Formula & Space group & Theory & Remark & Result \\
\hline
AgAl & P2₁3, #198 & DFT (PBE) & - & volume of the conventional unit cell (8 atoms) 137.6 Å³; volume per atom 17.20 Å³ \\
Li2BiCl5 & I4/m & DFT-LDA & - & volume of the unit cell (16 atoms) 362.5 Å³ \\
C₃Ge₅Si₇Ta & R3m, #160 & DFT (PBEsol) & - & unit cell volume (hexagonal axes) 816.2 Å³; number of formula units Z 3; volume per atom 17.00 Å³ \\
PtRhSi & F-43m, #216 & DFT-LDA & - & unit cell volume (12 atoms) 173.3 Å³; volume per atom 14.44 Å³ \\
BiNa₆O₆Rb & R-3m, #166 & DFT (r2SCAN) & - & cell volume V (hexagonal axes, Z = 3) 617.0 Å³ \\
Cu₃Se₄V & P-43m, #215 & DFT (r2SCAN) & - & conventional cell volume (8 atoms) 173.9 Å³ \\
Rh₃SiTa & Pnma, #62 & DFT (r2SCAN) & - & cell volume V 291.8 Å³; number of atoms in the cell 20 \\
Ag₂O₃Te & P2₁/c, #14 & DFT (r2SCAN) & - & volume of the unit cell (Z = 4) 366.2 Å³; volume per atom 15.26 Å³ \\
Ni3B & Pnma & DFT (PBEsol) & - & unit cell volume (Z = 4) 145.6 Å³ \\
AlSn4S6 & Cc & r²SCAN+rVV10 & - & unit-cell volume (Z = 4) 1154 Å³ \\
H₆Mg₄Pt₃ & Im-3m, #229 & DFT (r2SCAN) & - & conventional cell volume 275.9 Å³; number of atoms in the cell 26 \\
As₂CuFe₂Li & P4/nmm, #129 & DFT (r2SCAN) & - & volume of the unit cell 171.5 Å³; number of atoms in the cell 12; volume per atom 14.29 Å³ \\
simple cubic Bi & Pm-3m & DFT (PBEsol) & - & unit cell volume (1 atom) 33.47 Å³ \\
Be₇HgS₅Se₃ & P3m1, #156 & r²SCAN+SOC & - & unit cell volume 266.4 Å³; number of atoms in the cell 16 \\
Bi₆O₁₂W & R-3, #148 & DFT (r2SCAN) & - & unit cell volume (hexagonal axes) 883.9 Å³; number of atoms in the cell 57; volume per atom 15.51 Å³ \\
CdHgO2 & P3m1 & PBE+D3 & - & unit cell volume (4 atoms) 70.90 Å³ \\
CaCu3Ru4O12 & Im-3 & LAK & doubtful: the cell isn't fully relaxed & unit cell volume (Z = 2) 424.6 Å³ \\
CdZn26O27 & F-43m & hybrid DFT (HSE06) & - & cell volume 2607 Å³; number of formula units Z 4 \\
Al₂LaO₆Sc & Imm2, #44 & DFT (r2SCAN) & - & unit cell volume 205.4 Å³; number of formula units Z 2 \\
ordered Ta₀.₅Nb₀.₅W₂ & Cmm2, #35 & DFT (r2SCAN) & - & unit cell volume 198.2 Å³; number of atoms in the cell 12 \\
BaSe₄Y₂ & C2/m, #12 & HSEsol & - & conventional cell volume 445.2 Å³; number of atoms in the cell 14 \\
Co₇Ge & Fm-3m, #225 & DFT (PBEsol) & - & volume of the unit cell (32 atoms) 340.5 Å³ \\
C₄TaZr₅ & P3m1, #156 & r²SCAN+rVV10 & - & cell volume V (10 atoms) 153.5 Å³ \\
MgMo₅O₈ & P2₁/c, #14 & DFT (r2SCAN) & - & cell volume (56 atoms) 644.6 Å³ \\
Cu₂O₅Sr₃ & Immm, #71 & DFT (r2SCAN) & - & cell volume V 278.8 Å³; number of atoms in the cell 20 \\
Fe2Ga9 & I4/mmm & DFT (r2SCAN) & - & conventional cell volume (22 atoms) 369.2 Å³ \\
HfPd₂Pt & P4/mmm, #123 & hybrid DFT (HSE06) & - & cell volume V (Z = 1) 63.41 Å³ \\
Ga₂MoRh₃ & P4/mmm, #123 & mBEEF & - & unit cell volume (Z = 1) 82.11 Å³ \\
InS & P6₃/mmc, #194 & r²SCAN+rVV10 & - & volume of the conventional unit cell (Z = 4) 211.4 Å³ \\
CoHfRuSi₂ & Cmme, #67 & PET-OMat-S (machine-learned potential) & - & conventional cell volume (Z = 4) 290.0 Å³ \\
Au₃Ti₂ & Cmcm, #63 & DFT (r2SCAN) & - & unit cell volume (Z = 4) 337.9 Å³ \\
HfPt₃Se₆Te₂ & P3m1, #156 & SCAN+rVV10 & - & cell volume (Z = 1) 279.5 Å³; volume per atom 23.29 Å³ \\